{"compound": "tetragonal TiHfSr2O6", "space_group": "I4/m", "method": "LDA+U", "volume of the unit cell [Å³]": 246.8, "number of formula units Z": 2}
{"compound": "trigonal CdMgTe2", "space_group": "P3m1", "method": "PBE", "cell volume [Å³]": 141.7, "number of formula units Z": 1}
{"compound": "cubic ErCu2Y", "space_group": "Fm-3m", "method": "PET-OMat-S (machine-learned potential)", "unit-cell volume (16 atoms) [Å³]": 328.2}
{"compound": "CdGeAs2", "space_group": "Pna21", "method": "r2SCAN", "unit cell volume [Å³]": 404.6, "number of formula units Z": 4}
{"compound": "L21 AlMnPd2", "method": "r2SCAN", "volume of the unit cell [Å³]": 232.6, "number of atoms in the cell": 16, "volume per atom [Å³]": 14.54}
{"compound": "SnSi3C4", "space_group": "Amm2", "method": "GFN1-xTB (tight binding)", "volume of the conventional unit cell (16 atoms) [Å³]": 186.9}
{"compound": "InNb3O9", "space_group": "P21", "method": "r2SCAN", "cell volume (26 atoms) [Å³]": 315.6}
{"compound": "cubic BeCu2Zr", "space_group": "Fm-3m", "method": "PBE", "unit cell volume [Å³]": 223.2, "number of atoms in the cell": 16}
{"compound": "Tl2HgHfS4", "space_group": "I-42m", "method": "r2SCAN+rVV10", "cell volume V [Å³]": 402.7, "number of formula units Z": 2, "volume per atom [Å³]": 25.17}
{"compound": "A15 trichromium silicide", "method": "r2SCAN", "unit cell volume (Z = 2) [Å³]": 89.46, "volume per atom [Å³]": 11.18}
{"compound": "monoclinic SnSrO", "space_group": "P21/m", "method": "r2SCAN", "unit cell volume [Å³]": 708.9, "number of formula units Z": 10}
{"compound": "BaSr4N2S2", "space_group": "C2/m", "method": "MS-B86bl", "conventional cell volume [Å³]": 485.2, "number of formula units Z": 2, "volume per atom [Å³]": 26.96}